Simulation summary

When CdIn₂GeO₆ (R3, rhombohedral) is calculated with MACE-MPA-0 (machine-learned potential), the unit-cell volume (hexagonal axes, Z = 3) is 374.2 Å³.
We ran r2SCAN+U on CrV₅O₁₂ (C2, monoclinic) and found that its cell volume V is 468.4 Å³ and its number of formula units Z is 2.
When Mg₈O (F-43m, cubic) is calculated with r2SCAN+rVV10, the cell volume V is 755.3 Å³ and the number of atoms in the cell is 36.
When BaSb₂Se₄ (P2₁/c, monoclinic) is calculated with r2SCAN+rVV10, the cell volume (56 atoms) is 1655 Å³.
When Ag₂ZnSb (P2/m, monoclinic) is calculated with r2SCAN+rVV10, the unit cell volume is 1555 Å³ and the number of atoms in the cell is 80.
We ran PET-OMat-S (machine-learned potential) on CaYRh₄Sn₂ (P-6m2, hexagonal) and found that its unit cell volume (8 atoms) is 161.4 Å³.
When MnSn₄Te₅ (I4, tetragonal) is calculated with PET-OMat-S (machine-learned potential) (remark: not the ground state), the cell volume V (Z = 2) is 631.0 Å³.
When In₃Ga₅Te₂Se₂S₄ (P3m1, trigonal) is calculated with r2SCAN+D3(BJ)-ATM, the conventional cell volume is 421.4 Å³ and the number of formula units Z is 1.
We ran DFT-PBEsol on Mg4Be3S6Se (R3m) and found that its volume of the conventional unit cell (hexagonal axes) is 805.8 Å³ and its number of atoms in the cell is 42.
We ran SevenNet-l3i5 (machine-learned potential) on YAuOTe (Cmme, orthorhombic) and found that its unit cell volume (Z = 4) is 342.9 Å³.
When CaZrN₂ (R-3m, rhombohedral) is calculated with hybrid DFT (HSE06), the unit cell volume (hexagonal axes, Z = 3) is 158.1 Å³.
When Sr₂AuAs (R3m, rhombohedral) is calculated with DFT-PBEsol, the cell volume V (hexagonal axes) is 381.5 Å³ and the number of atoms in the cell is 12.
When technetium mononitride (TcN) (F-43m, cubic) is calculated with HSE06+D3, the unit cell volume (Z = 4) is 90.88 Å³.
We ran DFT-PBEsol on RuBe₂Si (P4/mmm, tetragonal) and found that its cell volume (Z = 1) is 42.36 Å³.
When YScTa2O8 (P2) is calculated with SevenNet-l3i5+D3(BJ) (machine-learned potential), the cell volume (12 atoms) is 147.7 Å³.
We ran PET-MAD (a learned potential that was trained on r2SCAN), at its own relaxed structure and not DFT's on YAu₃ (Pmmn, orthorhombic) and found that its unit cell volume is 160.7 Å³ and its number of atoms in the cell is 8.
We ran DFT (r2SCAN) on Na₂Ni₃S₄ (Fmmm, orthorhombic) and found that its cell volume is 649.8 Å³ and its number of atoms in the cell is 36.
We ran DFT-PBEsol on Cs₆OBr₄ (R-3c, rhombohedral) and found that its volume of the unit cell (hexagonal axes) is 2729 Å³ and its number of formula units Z is 6.
When Rb₂Mg₇Mo₁₂O₃₂ (R-3m, rhombohedral) is calculated with DFT (r2SCAN), the conventional cell volume (hexagonal axes) is 1916 Å³, the number of atoms in the cell is 159 and the volume per atom is 12.05 Å³.
We ran DFT (r2SCAN) on Fe₂Al₃Si (Fd-3m, cubic) and found that its volume of the conventional unit cell is 1231 Å³ and its number of formula units Z is 16.
When In5N3As2 (C2) is calculated with DFT-PBEsol, the volume of the conventional unit cell is 392.2 Å³ and the number of atoms in the cell is 20.
When Pd₃Nb₂Se₈ (Pbam, orthorhombic) is calculated with DFT (r2SCAN), the unit cell volume is 607.5 Å³ and the number of formula units Z is 2.
When Zr5Ge2Si (Cmcm) is calculated with DFT (r2SCAN), the conventional cell volume (32 atoms) is 629.4 Å³ and the volume per atom is 19.67 Å³.
We ran DFT-PBEsol on Hg₇STe₆ (R-3m, rhombohedral) and found that its unit cell volume (hexagonal axes, Z = 3) is 1094 Å³.